DFT results

CaY2Cu2 (space group P4/mbm, tetragonal) was studied in DFT-r2SCAN, where its formation energy relative to the convex hull equals 102 meV/atom, its atomisation energy per atom equals 3.71 eV/atom, its DOS at EF equals 1.11 per eV per atom, its unenhanced Sommerfeld coefficient γ equals 13.05 mJ/(mol K²) and its D_calc equals 4.72 g/cm3.

Within DFT-r2SCAN, W6B4C (space group Pbam, orthorhombic) is found to have a formation energy relative to the convex hull of 63 meV/atom, an atomisation energy per atom of 7.54 eV/atom, a DOS at EF of 0.29 per eV per atom, an unenhanced Sommerfeld coefficient γ of 7.4 mJ/(mol K²), a D_calc of 15.98 g/cm3 and a DFT+SOC formation energy of -0.223 eV/atom.

WCrB2 (space group Amm2, orthorhombic) was studied in DFT-r2SCAN, where its formation energy relative to the convex hull equals 2 meV/atom, its atomisation energy per atom equals 6.36 eV/atom, its DOS at EF equals 0.52 per eV per atom, its unenhanced Sommerfeld coefficient γ equals 4.92 mJ/(mol K²), its D_calc equals 11.21 g/cm3 and its DFT+SOC formation energy equals -0.390 eV/atom.

Within DFT-r2SCAN, La3Zn8Ga3 (space group C2/m, monoclinic) is found to have a formation energy relative to the convex hull of 63 meV/atom, an atomisation energy per atom of 2.74 eV/atom, a DOS at EF of 0.38 per eV per atom, an unenhanced Sommerfeld coefficient γ of 12.5 mJ/(mol K²) and a D_calc of 6.96 g/cm3.

Within DFT-r2SCAN, Hf4ZnGa10Al (space group P4mm, tetragonal) is found to have a formation energy relative to the convex hull of 24 meV/atom, an atomisation energy per atom of 4.08 eV/atom, a DOS at EF of 0.21 per eV per atom, an unenhanced Sommerfeld coefficient γ of 8.2 mJ/(mol K²), a D_calc of 9.39 g/cm3 and a DFT+SOC formation energy of -0.397 eV/atom.

TiNiZnAl (space group F-43m, cubic) was studied in DFT-r2SCAN, where its formation energy relative to the convex hull equals 65 meV/atom, its atomisation energy per atom equals 4.04 eV/atom, its DOS at EF equals 0.46 per eV per atom, its unenhanced Sommerfeld coefficient γ equals 4.32 mJ/(mol K²) and its D_calc equals 6.14 g/cm3.

Pd15ZnBi4 (space group P4/mmm, tetragonal) was studied in DFT-r2SCAN, where its formation energy relative to the convex hull equals 10 meV/atom, its atomisation energy per atom equals 3.86 eV/atom, its DOS at EF equals 0.44 per eV per atom, its unenhanced Sommerfeld coefficient γ equals 20.6 mJ/(mol K²), its D_calc equals 12.42 g/cm3 and its DFT+SOC formation energy equals -0.213 eV/atom.

Within r2SCAN+rVV10, La4Bi2N (space group P2_1/m, monoclinic) is found to have a formation energy relative to the convex hull of 73 meV/atom, an atomisation energy per atom of 5.02 eV/atom, a DOS at EF of 0.58 per eV per atom, an unenhanced Sommerfeld coefficient γ of 9.59 mJ/(mol K²), a D_calc of 7.44 g/cm3 and a DFT+SOC formation energy of -1.181 eV/atom.

In experiments on TbAl2 (Fd-3m), the density is 5.807 g/cm³ (X-ray density). Within DFT-r2SCAN, MgCu2-type terbium dialuminide (TbAl2) is found to have a formation energy relative to the convex hull of 0.0 meV/atom, a DOS at EF of 0.73 per eV per atom, an unenhanced Sommerfeld coefficient γ of 5.16 mJ/(mol K²) and a D_calc of 5.84 g/cm3.

Within DFT-r2SCAN, VCr5 (space group Cmmm, orthorhombic) is found to have a formation energy relative to the convex hull of 14 meV/atom, an atomisation energy per atom of 3.67 eV/atom, a DOS at EF of 0.46 per eV per atom, an unenhanced Sommerfeld coefficient γ of 6.48 mJ/(mol K²) and a D_calc of 6.65 g/cm3.

Measurements on SnTe (Fm-3m) find a cohesive energy of 568 kJ/mol, or 2.94 eV per atom (heats of formation), a density of 6.45 g/cm³ (cubic) and a formation enthalpy of -60.7 kJ/mol (298 K). NaCl-type tin(II) telluride (SnTe) was studied in r2SCAN+rVV10, where its formation energy relative to the convex hull equals 0.0 meV/atom, its atomisation energy per atom equals 3.27 eV/atom, its DOS at EF equals 0.002 per eV per atom, its unenhanced Sommerfeld coefficient γ equals 0.012 mJ/(mol K²), its D_calc equals 6.46 g/cm3 and its DFT+SOC formation energy equals -0.270 eV/atom.

Within DFT-r2SCAN, Y2TaPt9 (space group P4/mmm, tetragonal) is found to have a formation energy relative to the convex hull of 0.0 meV/atom, an atomisation energy per atom of 6.59 eV/atom, a DOS at EF of 0.30 per eV per atom, an unenhanced Sommerfeld coefficient γ of 8.5 mJ/(mol K²), a D_calc of 17.57 g/cm3 and a DFT+SOC formation energy of -0.945 eV/atom.